La2Cd6SiGe in Amm2
functional: GGA-PBEsol
volume of the unit cell: 456.2 Å³
number of atoms in the cell: 20

In3PdCa3Ge2 in P-62m
functional: r²SCAN
volume of the conventional unit cell: 206.8 Å³
number of atoms in the cell: 9

SrPt5 in P6/mmm
functional: r²SCAN
unit-cell volume: 112.1 Å³
number of atoms in the cell: 6

PbTaS2 in P63/mmc
functional: r²SCAN
cell volume: 175.4 Å³
number of atoms in the cell: 8

HgPb3S4 in P4/mmm
functional: PET-MAD-S 1.6 (machine-learned potential)
volume of the conventional unit cell: 203.9 Å³
number of formula units Z: 1

SnAuYS3 in Cmcm
functional: PET-MAD-S 1.6+D3(BJ) (machine-learned potential)
cell volume (Z = 4): 570.9 Å³

TlMn2Cl6 in Pc
functional: r²SCAN
cell volume V (Z = 2): 456.8 Å³
volume per atom: 25.38 Å³

MgCa7C16 in Fmmm
functional: HSE
cell volume V (96 atoms): 1608 Å³

Ta4SrO11 in P6322
functional: r²SCAN
conventional cell volume (Z = 2): 419.8 Å³

NiCoMo in I4mm
functional: MACE-MPA-0 (machine-learned potential)
cell volume V: 75.02 Å³
number of atoms in the cell: 6

MnCoAsF in P4/nmm
functional: r2SCAN+rVV10
volume of the conventional unit cell (Z = 18): 976.3 Å³
volume per atom: 13.56 Å³

Cr10BSi6 in P-31m
functional: GGA-PBE
cell volume V (Z = 1): 196.0 Å³

Ga6AsSb5 in Cm
functional: DFT-LDA
unit cell volume (24 atoms): 644.2 Å³
volume per atom: 26.84 Å³

GaPtLi2 in F-43m
functional: r²SCAN
unit cell volume: 219.1 Å³
number of atoms in the cell: 16

Sn3NiCa in Cmmm
functional: r²SCAN
volume of the unit cell (20 atoms): 479.0 Å³

SnZnPAs in R3m
functional: PET-OMat-S (machine-learned potential)
cell volume (hexagonal axes): 297.8 Å³
number of atoms in the cell: 12
volume per atom: 24.82 Å³

ZnRb2Te3 in C2/m
functional: r2SCAN+rVV10
cell volume: 913.7 Å³
number of atoms in the cell: 24

CdI2-type hafnium diselenide
functional: PET-MAD-S 1.6+D3(BJ) (machine-learned potential)
unit cell volume (Z = 1): 75.33 Å³
volume per atom: 25.11 Å³

Sc2Au2BaO5 in P4/mmm
functional: r²SCAN
volume of the conventional unit cell (10 atoms): 147.7 Å³
volume per atom: 14.77 Å³

LiAu (lithium auride) in I41/amd
functional: GGA-PBEsol
unit cell volume (8 atoms): 126.1 Å³
volume per atom: 15.76 Å³

Sn2Cd2STe3 in Pmmm
functional: PET-OMAD-S (machine-learned potential)
cell volume (8 atoms): 215.3 Å³

PtNbS2Se2 in P-3m1
functional: optB88-vdW
unit cell volume (6 atoms): 129.3 Å³

Sn2Se3 (tin sesquiselenide) in C2/m
functional: rVV10
cell volume: 271.6 Å³
number of atoms in the cell: 10
volume per atom: 27.16 Å³

Al2Ga2Sr in C2/m
functional: PET-OMat-S (machine-learned potential)
unit cell volume (Z = 4): 441.5 Å³

full-Heusler SnTiCo2
functional: vdW-DF3-opt2
unit cell volume (Z = 4): 220.3 Å³

CeLi2S3 in C2/m
functional: r²SCAN
volume of the conventional unit cell: 487.2 Å³
number of formula units Z: 4
volume per atom: 20.30 Å³

MoVB in Cmcm
functional: PET-OMat-S (machine-learned potential)
unit cell volume: 136.8 Å³
number of atoms in the cell: 12

Zn3CdSiO6 in R3m
functional: vdW-DF2
unit cell volume (hexagonal axes): 412.7 Å³
number of formula units Z: 3
volume per atom: 12.50 Å³

NiRhLa2B2N2 in P-4m2
functional: PET-OMat-S (machine-learned potential)
volume of the conventional unit cell (Z = 1): 108.8 Å³
volume per atom: 13.60 Å³

Ca5Mn2AgBi5 in C2
functional: r2SCAN+rVV10
unit cell volume (Z = 2): 769.1 Å³

Zn3YP3 in P63/mmc
functional: r²SCAN
cell volume V: 270.9 Å³
number of atoms in the cell: 14
volume per atom: 19.35 Å³

Ga4P2AsSb in Pm
functional: r²SCAN
unit cell volume: 183.3 Å³
number of formula units Z: 1
volume per atom: 22.92 Å³